{"formula": "Hg4AsP7", "sg": "P1, no. 1", "xc": "PET-OMat-S (machine-learned potential)", "cell volume V [Å³]": 293.1, "number of formula units Z": 1}
{"formula": "Nb2SrO6", "sg": "Pmm2, no. 25", "xc": "r2SCAN", "cell volume V [Å³]": 124.2, "number of formula units Z": 1}
{"formula": "Nb", "sg": "Fm-3m", "xc": "SevenNet-l3i5 (machine-learned potential)", "unit cell volume [Å³]": 75.70, "number of atoms in the cell": 4, "volume per atom [Å³]": 18.93}
{"formula": "AgKSe", "sg": "P4/nmm, no. 129", "xc": "PET-MAD-S 1.6 (machine-learned potential)", "volume of the conventional unit cell (Z = 2) [Å³]": 157.1}
{"formula": "Au2PtPd", "sg": "P-6m2, no. 187", "xc": "PBE", "unit cell volume [Å³]": 66.77, "number of atoms in the cell": 4}
{"formula": "Cr3NbC4", "sg": "Fmm2, no. 42", "xc": "PBEsol", "unit cell volume [Å³]": 285.4, "number of formula units Z": 4}
{"formula": "rocksalt YO", "xc": "SevenNet-0 (machine-learned potential)", "cell volume [Å³]": 114.9, "number of formula units Z": 4}
{"formula": "ZrTe2Br5", "sg": "C2/m, no. 12", "xc": "r²SCAN+rVV10", "volume of the unit cell [Å³]": 1092, "number of formula units Z": 4, "volume per atom [Å³]": 34.13}